Computed values

[r2SCAN+rVV10] CuSbSr (space group P63/mmc, No. 194): isochoric heat capacity (50 K) = 33.3 J/(mol K), isochoric heat capacity (100 K) = 58.5 J/(mol K), isochoric heat capacity (200 K) = 69.9 J/(mol K), isochoric heat capacity (298 K) = 72.6 J/(mol K), isochoric heat capacity (600 K) = 74.4 J/(mol K), isochoric heat capacity (1000 K) = 74.7 J/(mol K)
[r2SCAN+rVV10] amorphous Hf–La–Si–Ti–O (12.5 at.% Hf, 9.1 at.% La, 9.1 at.% Si, 4.2 at.% Ti and 65.2 at.% O) (remark: a learned potential made the glass): vibrational entropy at 300 K = 2.37 k_B per atom, zero-point energy = 74.2 meV/atom
[PBEsol+DMFT] Cu2O5Sr2 (space group Pbam, No. 55), ε_[001] = -2%, uniaxial: electronic heat capacity coefficient γ = 1.899 mJ/(mol K²)
[PBEsol+DMFT] alpha-O4Sr2V, biaxially strained by -0.75% in the (001) plane: electronic heat capacity coefficient γ = 31.395 mJ/(mol K²)
[PBEsol+DMFT] Ga3HfNb2 (space group P2/m, No. 10): electronic heat capacity coefficient γ = 6.120 mJ/(mol K²)
[DFT (r2SCAN)] Nb15Rh (space group Pm-3m, No. 221): energy above hull = 0.0 meV/atom, cohesive energy = 6.46 eV/atom, states at Fermi level = 1.04 per eV per atom, unenhanced Sommerfeld coefficient = 39.4 mJ/(mol K²), density = 8.79 g/cm³
[DFT (r2SCAN)] AlAu2Nb2 (space group Cmmm, No. 65): energy above hull = 39 meV/atom, cohesive energy = 4.94 eV/atom, states at Fermi level = 0.72 per eV per atom, unenhanced Sommerfeld coefficient = 8.45 mJ/(mol K²), density = 11.78 g/cm³, formation energy with spin-orbit coupling = -0.308 eV/atom
[DFT (r2SCAN)] Ti4Nb2C3As3 (space group C2/c): energy above hull = 0.0 meV/atom, cohesive energy = 6.21 eV/atom, states at Fermi level = 0.39 per eV per atom, unenhanced Sommerfeld coefficient = 10.9 mJ/(mol K²), density = 6.49 g/cm³
[r2SCAN+rVV10] amorphous Ge22S65Se13 (remark: a learned potential made the glass): vibrational entropy at 300 K = 3.96 k_B per atom, zero-point energy = 40.8 meV/atom
[DFT (r2SCAN)] beta-LiSn (space group I41/amd, No. 141): energy above hull = 0.0 meV/atom, cohesive energy = 2.75 eV/atom, states at Fermi level = 0.24 per eV per atom, unenhanced Sommerfeld coefficient = 1.12 mJ/(mol K²), density = 4.94 g/cm³, formation energy with spin-orbit coupling = -0.329 eV/atom; vs measured: LiSn (ζ): formation enthalpy -70.2 kJ/mol
[DFT (r2SCAN)] Al2MnZr6 (space group P-62m, No. 189): energy above hull = 60 meV/atom, cohesive energy = 5.19 eV/atom, states at Fermi level = 0.88 per eV per atom, unenhanced Sommerfeld coefficient = 18.54 mJ/(mol K²), density = 5.85 g/cm³
[DFT (r2SCAN)] Ta2Ni2Ga (space group Cmmm): energy above hull = 83 meV/atom, cohesive energy = 5.89 eV/atom, states at Fermi level = 0.57 per eV per atom, unenhanced Sommerfeld coefficient = 6.70 mJ/(mol K²), density = 12.95 g/cm³, formation energy with spin-orbit coupling = -0.277 eV/atom
[r2SCAN+U] Ag2CuO6Pu (space group C2/m, No. 12): energy above hull = 70 meV/atom, states at Fermi level = 0.28 per eV per atom, unenhanced Sommerfeld coefficient = 6.6 mJ/(mol K²), density = 7.81 g/cm³, formation energy with spin-orbit coupling = -1.344 eV/atom
[PBEsol+DMFT] TiAl (space group Pm-3m), on the lattice of FeAl: electronic heat capacity coefficient γ = 4.206 mJ/(mol K²)
[DFT (r2SCAN)] Hf3Ni2Si3 (space group Cmcm, No. 63): isochoric heat capacity (50 K) = 43.2 J/(mol K), isochoric heat capacity (100 K) = 101.6 J/(mol K), isochoric heat capacity (200 K) = 157.6 J/(mol K), isochoric heat capacity (298 K) = 177.6 J/(mol K), isochoric heat capacity (600 K) = 193.6 J/(mol K), isochoric heat capacity (1000 K) = 197.6 J/(mol K)
[DFT (r2SCAN)] Pd2Pt6Al (space group P42/mnm): energy above hull = 2 meV/atom, cohesive energy = 5.45 eV/atom, states at Fermi level = 0.99 per eV per atom, unenhanced Sommerfeld coefficient = 20.97 mJ/(mol K²), density = 17.45 g/cm³, formation energy with spin-orbit coupling = -0.338 eV/atom